Calculated properties

According to HSE06 hybrid DFT, Mg7P3 (P63mc) has a formation energy of -0.39 eV per atom.
At the BEEF-vdW level, RbSn2Br5 (I4/mcm) shows a formation energy of -1.11 eV per atom.
At the r2SCAN meta-GGA level, ZrNbHgC (P-3m1) shows a formation energy of -0.55 eV per atom.
According to HSE06+D3, HgP4 (R-3m) has a formation energy of 0.07 eV per atom.